Q: What does r2SCAN+U give for Ga$_{2}$MnO$_{4}$ (I$\bar{4}$, No. 82)?
A: The largest spin moment within a sphere is 4.11 μB.
In the lab, Ga2MnO4 (spinel, Fd-3m) shows an ordered moment of 3.6 μB (for Mn, Mn2+ on tetrahedral A sites, neutron diffraction).

Q: What does r2SCAN give for Ru$_{3}$Fe$_{3}$MgP$_{4}$ (P$\bar{6}$m2, No. 187)?
A: The volume is 13 Å³ per atom.

Task: estimate the r2SCAN+rVV10 result for CuCeRbSe$_{3}$ (Cmcm, No. 63).
Answer: formation energy -1.5 eV per atom

Q: What does r2SCAN+rVV10 shifted to the HSE06 gap give for TlNa$_{2}$Cl$_{3}$ (Pmc2$_{1}$, No. 26)?
A: The onset of direct absorption at 1 per μm is 4.56 eV, the calculated onset above band gap is 0.46 eV, the onset of direct absorption at 10 per μm is 4.89 eV, the direct absorption at 589 nm is 0.00 per μm and the efficiency of an ideal solar cell 0.5 μm thick by direct absorption is 0.0 %.

Task: estimate the r2SCAN result for AlInAu$_{3}$Ca (C2/c, No. 15).
Answer: plasma frequency 4.34 eV, rms Fermi velocity 6.73 ×10⁵ m/s, resistivity times mean free path 19.1 ×10⁻¹⁶ Ω m², lowest plasma frequency 3.01 eV, highest plasma frequency 5.96 eV and resistivity times mean free path along best axis 11.0 ×10⁻¹⁶ Ω m²

Task: estimate the r2SCAN+rVV10 result for InAsS$_{4}$ (P2/m, No. 10).
Answer: free path beyond which half of the heat is carried at 300 K by the Boltzmann equation in r2SCAN 33.9 nm and share of the heat-carrying phonons' scattering that is by four-phonon collisions at 300 K by the Boltzmann equation in r2SCAN 6.0 %

Q: What does r2SCAN+rVV10 give for BaAg$_{5}$ (0001) deposited on AlInP$_{2}$ (100) [zincblende (110)]?
A: The shortest distance across is 2.63 Å and the interface dipole is -1.83 eV.

Q: What does r2SCAN + SOC give for free carriers (electrons) in Nb$_{3}$B$_{2}$ (P4/mbm, No. 127) (remark: The undoped crystal's own electrons and holes change the coefficient by 10 μV/K or more up to 10²¹ per cm³ at 300 K, up to 10²¹ at 600 K and up to 10²¹ at 900 K, and the second set's often at heavier doping and lower temperature too. Those values, of which some even have their sign reversed, hang on the overlap, and on giving electrons and holes the same relaxation time. r2SCAN can close a real gap)?
A: The Seebeck coefficient at 900 K (doping 1e+18 per cm³) is 11 μV/K, the Seebeck coefficient at 900 K (doping 1e+19 per cm³) is 11 μV/K, the Seebeck coefficient at 900 K (doping 1e+20 per cm³) is 11 μV/K and the Seebeck coefficient at 900 K (doping 1e+21 per cm³) is 11 μV/K.

Q: What does r2SCAN+rVV10 give for Pb$_{2}$FeC$_{6}$N$_{6}$ (P$\bar{3}$, No. 147)?
A: The calculated band gap is 3.7 eV.

Task: estimate the r2SCAN+rVV10 result for ScYC (C2/m, No. 12).
Answer: log moment slope with log volume 0.60 and hydrostatic bulk modulus 71.0 GPa

Q: What does r2SCAN + SOC give for As$_{2}$Te$_{5}$ (C2/m, No. 12) (remark: The undoped crystal's own electrons and holes change the coefficient by 10 μV/K or more up to 10²⁰ per cm³ at 300 K, up to 10²⁰ at 600 K and up to 10²¹ at 900 K, and the second set's often at heavier doping and lower temperature too. Those values, of which some even have their sign reversed, hang on the overlap, and on giving electrons and holes the same relaxation time. r2SCAN can close a real gap. HSE06 gives these bands no gap)?
A: The undoped conductivity over relaxation time (third, 300 K) is 2.8 ×10¹⁸ per Ω m s, the undoped conductivity over relaxation time (third, 600 K) is 4.1 ×10¹⁸ per Ω m s and the undoped conductivity over relaxation time (third, 900 K) is 5.7 ×10¹⁸ per Ω m s.

Task: estimate the r2SCAN result for Cu$_{4}$Hf$_{3}$Si$_{2}$ (P$\bar{6}$2m, No. 189).
Answer: rms displacement at 298 K (Hf, c) 0.064 Å, rms displacement at 298 K (Hf, perpendicular to c) 0.064 Å, rms displacement at 298 K (Cu, c) 0.077 Å, rms displacement at 298 K (Cu, perpendicular to c) 0.073 Å, rms displacement at 298 K (Si, c) 0.061 Å and rms displacement at 298 K (Si, perpendicular to c) 0.067 Å

Q: What does r2SCAN give for Sc$_{5}$Ge$_{2}$Te$_{2}$ (Cmce, No. 64)?
A: The log moment slope with log volume is 2.97 and the hydrostatic bulk modulus is 70.7 GPa.

Task: estimate the r2SCAN+rVV10 result for AgCu3In4Te8 (P1).
Answer: formation energy -0.3 eV per atom

Task: estimate the r2SCAN+rVV10 shifted to the HSE06 gap result for Cs$_{2}$LiScCl$_{6}$ (Fm$\bar{3}$m, #225).
Answer: onset of direct absorption at 10 per μm 5.65 eV, direct absorption at 589 nm 0.00 per μm and efficiency of an ideal solar cell 0.5 μm thick by direct absorption 0.0 %

Task: estimate the r2SCAN result for NbBiBa$_{2}$O$_{6}$ (R$\bar{3}$, No. 148).
Answer: energy above hull 22 meV/atom, cohesive energy 5.68 eV/atom, density 7.08 g/cm³ and formation energy with spin-orbit coupling -2.644 eV/atom